DFT results

AuSe (space group C2/c) was studied in TM, where its density of states within about 0.4 eV of the Fermi energy equals 0.272 states/eV per atom. Within DFT (PBEsol), Sn substituting for Al in Ir7Al (space group Fm-3m) (1 in 4) is found to have a density of states within about 0.4 eV of the Fermi energy of 0.830 states/eV per atom. Within HSE06 hybrid DFT, VTa<sub>3</sub>Hf<sub>2</sub>C<sub>6</sub> (space group C2/m) is found to have a density of states within about 0.4 eV of the Fermi energy of 0.237 states/eV per atom. Within DFT (PBEsol), FeZr<sub>4</sub>N<sub>2</sub> (space group Cmcm) (ferromagnetic) is found to have a density of states within about 0.4 eV of the Fermi energy of 0.553 states/eV per atom and a DOS spin polarization near E<sub>F</sub> of -0.02 %. Within r2SCAN meta-GGA, Au<sub>3</sub>Pd<sub>8</sub> (space group C2/m) is found to have a density of states within about 0.4 eV of the Fermi energy of 1.371 states/eV per atom. Within DFT-LDA, Pb substituting for In in LaNi2In (space group Pmma) (1 in 8) is found to have a density of states within about 0.4 eV of the Fermi energy of 0.683 states/eV per atom. Cu<sub>3</sub>Ti<sub>4</sub>O<sub>12</sub> (space group Im-3) was studied in HISS, where its density of states within about 0.4 eV of the Fermi energy equals 0.282 states/eV per atom. Within HSE12s, Co<sub>2</sub>Ti<sub>5</sub> (space group C2/c) (uniaxially strained by +2% along [010]) (remark: doubtful: the average over energy may be far from the value at the Fermi level itself, and can even change the other way) is found to have a density of states within about 0.4 eV of the Fermi energy of 0.470 states/eV per atom. Substitutional gallium on the niobium site in A15 InNb<sub>3</sub> (1 in every 24 substituted) was studied in HSE12, where its density of states within about 0.4 eV of the Fermi energy equals 0.767 states/eV per atom. Within HSE06 hybrid DFT, the neutral silicon vacancy (next to 6 Ir and 3 Ti) in IrTiSi (space group P31m) (27-site supercell) (remark: doubtful: the average over energy may be far from the value at the Fermi level itself, and can even change the other way) is found to have a density of states within about 0.4 eV of the Fermi energy of 0.412 states/eV per atom. Within r2SCAN+SOC, a neutral platinum self-interstitial in Bi<sub>5</sub>PtSr<sub>8</sub> (space group I-4) (28-site supercell) is found to have a density of states within about 0.4 eV of the Fermi energy of 0.249 states/eV per atom. Within r2SCAN meta-GGA, Al substituting for Sn (site 2 of 3) in Sn3Ge11 (space group R3m) (1 in 9) is found to have a density of states within about 0.4 eV of the Fermi energy of 0.098 states/eV per atom.